{"compound": "Sc3Pd5Zn", "space_group": "P63/mcm", "method": "r2SCAN meta-GGA", "states at the Fermi level per eV per atom of its element (Sc 3d)": 0.64, "states at the Fermi level per eV per atom of its element (Pd 4d)": 0.15, "states at the Fermi level per eV per atom of its element (Zn 3d)": 0.013}
{"compound": "MoNCl3", "space_group": "P-1", "method": "r2SCAN+rVV10", "bulk over shear modulus": 1.92, "longitudinal sound speed [km/s]": 2.88, "transverse sound speed [km/s]": 1.60, "mean sound speed [km/s]": 1.78, "Debye temperature [K]": 183, "minimum lattice thermal conductivity [W/(m K)]": 0.40}
{"compound": "Sr4CoSbO8", "space_group": "Cmmm", "system": "temperature: 300 K", "method": "r2SCAN+U", "lattice thermal conductivity (a) [W/(m K)]": 1.9, "lattice thermal conductivity (b) [W/(m K)]": 1.6, "lattice thermal conductivity (c) [W/(m K)]": 1.9}
{"compound": "Sr9Cu2Zn4O14", "space_group": "C2/m", "system": "lanthanum on the strontium site, Wyckoff position 4i (0.19, 0, 0.73)", "method": "HSE06 hybrid DFT", "transition level above valence band (+1/-1) [eV]": 3.28, "transition level below conduction band (+1/-1) [eV]": 0.35}